Calculated properties

## orthorhombic Na4Ag2SbBi (space group Amm2, No. 38)
DFT (PBEsol) results
directional harmonic mean hole mass ⟨1/mh*⟩⁻¹: 0.330 m_e
isotropic shear modulus μ (Hill approximation): 14.98 GPa
Young's modulus E in the Hill approximation: 37.69 GPa
ν_VRH: 0.258
longitudinal sound velocity vl (polycrystalline): 3.011 km/s
S-wave velocity of the polycrystalline material: 1.720 km/s

## cubic RhMgSb (space group F-43m, No. 216)
r²SCAN, from the Fermi surface results
mean plasma energy ħω_p: 6.72 eV